We ran DFT-r2SCAN on the XPS Mo 3d signal of Mo2 O12 Y5 in C2/m, no. 12 (reference: molybdenum, in space group 229) and found that its ΔBE (initial-state contribution) is 1.73 eV.
When the XPS Ca 2p signal of Ca6 Mo1 O8 in I4/mmm, no. 139 (reference: calcium, in space group 225) is calculated with DFT-r2SCAN, the ΔBE (initial-state contribution) is -2.50 eV.
We ran DFT-r2SCAN on the XPS F 1s signal of F6 Mn1 Ni1 in R-3, no. 148 (reference: LiF, in space group 225) and found that its ΔBE (initial-state contribution) is 2.85 eV and its final-state contribution to the CLS is -1.67 eV.